orthorhombic YVO4 (space group Cmcm), native O interstitial; r2SCAN with HSE06 band edges; number of unpaired electrons in the +2 charge state: 0.00; number of unpaired electrons in the +1 charge state: 1; number of unpaired electrons in the 0 charge state: 0.00; number of unpaired electrons in the -1 charge state: 1; number of unpaired electrons in the -2 charge state: 0.00
monoclinic C11H18O4 (space group P21); r2SCAN + SOC; energy separation of the spin-split valence bands: 0.00 meV; conduction-band spin splitting: 0.00 meV
tetragonal Sr2Au4Ge3As (space group P-4m2); r2SCAN; reflectance (λ = 450 nm): 44 %; reflectance (λ = 550 nm): 47 %; reflectance (λ = 633 nm): 55 %; reflectance (λ = 650 nm): 55 %
trigonal SiSb4Te7 (space group P-3m1); r2SCAN+rVV10; calculated HOMO-LUMO energy gap ΔEHL: 0.156 eV